Simulation summary

According to DFT-HSE06, a Ga-on-Ge substitution in zinc germanate (Zn$_{2}$GeO$_{4}$) (#141) (1 out of 4) (remark: doubtful: it includes the strain energy of another functional's geometry) has a substitution energy of 2.0 eV. At the DFT-HSE06 level, Co3MnTe4 (P-43m) shows a calculated least direct gap of 1.61 eV. According to DFT-PBEsol, ordered In$_{0.5}$Al$_{0.25}$Ga$_{0.25}$Te$_{0.5}$Se$_{0.5}$ (#1) has a transverse speed of sound in a polycrystal of 1.667 km/s and an elastic Debye temperature of 182.0 K. According to BEEF-vdW, Ta3TeSe5 (Cm) (remark: doubtful) has a density of states within about 0.2 eV of the Fermi level of 0.416 states/eV per atom. At the r2SCAN+rVV10 level, CrHfTe$_{4}$ (#10) shows a states at the Fermi level of 0.36 per eV per atom. According to vdW-DF3-opt1, HfIrCu (#63) has a density of states within about 0.2 eV of the Fermi level of 0.555 states/eV per atom. At the DFT-r2SCAN level, Ti$_{4}$TaC$_{4}$ (#87) shows an interband ε2 (3 eV) of 13 and an interband ε2 (5 eV) of 11. According to DFT-r2SCAN, Ba$_{2}$GaTaO$_{6}$ (#225) has a rms displacement along one axis at 0 K (Ba) of 0.033 Å, a rms displacement along one axis at 0 K (Ga) of 0.036 Å, a rms displacement along one axis at 0 K (Ta) of 0.026 Å and a rms displacement along one axis at 0 K (O) of 0.055 Å. At the r2SCAN+rVV10 level, Y$_{3}$Te$_{2}$Se (#12) shows an interband ε2 (3 eV) of 2.5 and an interband ε2 (5 eV) of 7.8. According to r2SCAN+rVV10, Rb3Nd2AcS6 (C2/m) has an electron mass (along b) of 0.53 m_e, an electron mass (at 6° from the normal to the bc plane) of 0.56 m_e and an electron mass (at 6° from c) of 0.70 m_e. According to DFT-r2SCAN, ScCuAg$_{2}$ (#119) has a mean Bader basin volume (Sc) of 10.9 Å³, a mean Bader basin volume (Cu) of 16.3 Å³ and a mean Bader basin volume (Ag) of 19.8 Å³. At the r2SCAN+rVV10 shifted to the HSE06 gap level, RbCeTiS4 (P21/m) shows a refractive index at long wavelengths of 2.11, an electronic permittivity of 4.45, a refractive index at 589 nm of 2.18, a birefringence at long wavelengths of 0.127, a birefringence at 589 nm of 0.157 and a Abbe number of 19. At the r2SCAN+rVV10 and r2SCAN level, BaGaSb (#156) (remark: signs depend on the cell's orientation) shows a piezoelectric stress coefficient (e15) of -0.33 C/m², a piezoelectric stress coefficient (e22) of -0.68 C/m², a piezoelectric stress coefficient (e31) of -0.44 C/m² and a piezoelectric stress coefficient (e33) of -0.17 C/m². According to DFT-r2SCAN, SrCaLa2Co (P4/mmm) has a formation energy of 0.1 eV/atom. At the DFT-r2SCAN level, Sc$_{2}$Fe$_{2}$CSn$_{2}$ (#12) ((010)-layered antiferromagnetic order) shows a volume of 17 Å³/atom. According to DFT (LDA), a nanosheet of SnTeS$_{4}$ (#12) (layer number N = 1) has an electron effective mass of 0.39 m_e.